DFT results

With r²SCAN, we obtain for the 121Sb Mössbauer spectrum of Fe3CuSb12 [R-3] an average isomer shift relative to InSb of -0.88 mm/s.

With r2SCAN+rVV10, we obtain for the 121Sb Mössbauer spectrum of Ho2Sb5 [P21/m] an average isomer shift relative to InSb of -0.89 mm/s.